First-principles data

## C7H7BrN2O [P-1]
r2SCAN+rVV10 results
convex hull distance ΔE_hull: 216 meV/atom
energy of cohesion: 4.89 eV per atom
density: 1.93 g/cm3

## SnRb4GeSe6 [P1]
r2SCAN+rVV10 results
convex hull distance ΔE_hull: 2 meV/atom
energy of cohesion: 3.30 eV per atom
density: 4.03 g/cm3
energy of formation including the spin-orbit interaction: -1.041 eV per atom

## C9H18N2O4 [P21]
r2SCAN+rVV10 results
convex hull distance ΔE_hull: 107 meV/atom
energy of cohesion: 4.42 eV per atom
density: 1.28 g/cm3

## Cu2UO10P2 [C2/m]
r2SCAN+U results
convex hull distance ΔE_hull: 0.0 meV/atom
density: 4.99 g/cm3
energy of formation including the spin-orbit interaction: -2.347 eV per atom